{"formula": "Ru₂Co", "sg": "P6₃/mmc", "case": "on the lattice of Fe2Co", "xc": "DFT (r2SCAN)", "remark": "doubtful", "lowest optical phonon at the zone centre (negative if imaginary) [cm⁻¹]": 129.3}
{"formula": "TiCo₄Ge₆", "sg": "I-42m", "xc": "DFT (r2SCAN)", "colour CIELAB (L*)": 74, "colour CIELAB (a*)": 0.00, "colour CIELAB (b*)": 0.00, "colour CIELAB (C*)": 0.00}